Calculated properties

Calculations on rock-salt NaBr (space group Fm-3m) with DFT-PBE yield a unit cell volume (8 atoms) of 218.4 Å³.
Calculations on trigonal CoSeS (space group P3m1) with r²SCAN+rVV10 yield a unit cell volume of 49.39 Å³ and a number of atoms in the cell of 3.
Calculations on K2MgV2O7 (space group P42/mnm) with DFT-r2SCAN yield a unit cell volume of 794.9 Å³ and a number of atoms in the cell of 48.
With PET-MAD-S 1.6+D3(BJ) (machine-learned potential), we obtain for BiSbTe3 (space group Cm) a unit cell volume of 1020 Å³ and a number of atoms in the cell of 30.
With PW91, we obtain for orthorhombic zinc germanium nitride (space group Pmn2<sub>1</sub>) a unit cell volume (8 atoms) of 95.76 Å³.
Calculations on cubic Ba<sub>2</sub>RuTaO<sub>6</sub> (space group Fm-3m) with DFT-PBEsol yield a unit cell volume of 520.9 Å³ and a number of atoms in the cell of 40.
With MACE-MPA-0 (machine-learned potential), we obtain for orthorhombic TaNbMo<sub>2</sub>Al<sub>12</sub> (space group Pmmm) a unit cell volume of 239.7 Å³ and a number of formula units Z of 1.
Calculations on orthorhombic Fe<sub>2</sub>PdAl<sub>2</sub>B<sub>2</sub> (space group Cmmm) with PET-OMat-S (machine-learned potential) yield a unit cell volume (Z = 2) of 148.2 Å³ and a volume per atom of 10.58 Å³.
With PET-OMAD-S (machine-learned potential), we obtain for HfWC2 (space group P4/mmm) a unit cell volume of 44.46 Å³ and a number of atoms in the cell of 4.
Calculations on cubic Nb<sub>3</sub>W<sub>5</sub> (space group Im-3m) with DFT-PBEsol yield a unit cell volume (Z = 2) of 260.4 Å³.
Calculations on tetragonal BiEr4Ni2Sm (space group I4/mcm, tetragonal) with DFT-PBE yield a unit cell volume of 791.0 Å³ and a number of atoms in the cell of 32.
Calculations on rhombohedral PtAgCu<sub>2</sub> (space group R3m) with SevenNet-l3i5 (machine-learned potential) yield a unit cell volume (hexagonal axes, 12 atoms) of 174.4 Å³ and a volume per atom of 14.53 Å³.